Calculated properties

| formula | space group | functional | remark | result |
|---|---|---|---|---|
| monolayer MoS2 on Mo(111) | - | r2SCAN+rVV10 | the sheet didn't stay whole | unrelaxed work of separation 2.29 J/m²; spacing 1.79 Å; work function of the contact 4.00 eV; change of vacuum level on adding the sheet 0.890 eV |
| interface between ScGa$_{2}$ and InAlP$_{2}$(110) | - | r2SCAN with HSE06 band edges | this method failed its lab check | electron barrier 0.92 eV; hole barrier 1.31 eV |
| GeO$_{6}$PbSc$_{2}$ | R3, no. 146 | r2SCAN+rVV10 | - | formation energy -2.68 eV per atom |
| Ca5SnS6 | C2/m | DFT (r2SCAN) | - | field gradient Vzz (Sn) 0.41 ×10²¹ V/m²; field gradient's asymmetry (Sn) 0.01 |
| Ag$_{2}$F$_{6}$Sn | P4$_{2}$/mnm, no. 136 | DFT (r2SCAN) | has imaginary modes | electronic permittivity 2.47; refractive index 1.57; birefringence 0.014; reflectance below the gap 0.049; electronic polarisability 11.6 Å³ per formula unit; highest polar longitudinal frequency 575 cm-1 |
| interface between ZrSi$_{2}$ and Si(110), with segregated In | - | DFT (r2SCAN) | - | interface energy 1.31 J/m² |
| Al$_{3}$As$_{4}$BiGa$_{2}$ | R3m, no. 160 | DFT (r2SCAN) | - | formation energy -0.39 eV per atom |
| CoCuNi$_{4}$ | P4/mmm, no. 123 | DFT (r2SCAN) | - | electrons per atom (filled shells, Co 3d) 7.7; band centre from the Fermi level (filled shells, Co 3d) -2.90 eV; electrons per atom (filled shells, Ni 3d) 8.8; band centre from the Fermi level (filled shells, Ni 3d) -2.19 eV; electrons per atom (filled shells, Cu 3d) 9.7; band centre from the Fermi level (filled shells, Cu 3d) -3.04 eV |
| CaS$_{2}$Y | R-3m, no. 166 | DFT (r2SCAN) | - | resistivity at 300 K (a) 20 μΩ cm; resistivity at 300 K (c) 28 μΩ cm |
| HgCd7Te8 | F-43m | r2SCAN+rVV10 | - | elastic constant (C11) 53.2 GPa; elastic constant (C12) 37.5 GPa; elastic constant (C44) 19.4 GPa |
| Mo$_{5}$Ti | Cmmm, no. 65 | HSE03 | - | theoretical band gap 0.00 eV |
| Au$_{4}$Lu | I4/m, no. 87 | PBEsol + spin-orbit coupling | - | plasma energy 4.9 eV; root mean square Fermi speed 0.78 ×10⁶ m/s; states of both spins at Fermi level 0.27 per eV per atom; electron phonon coupling lambda 0.22; transport electron phonon coupling 0.22; phonon energy below which half of the transport coupling lies 9.1 meV |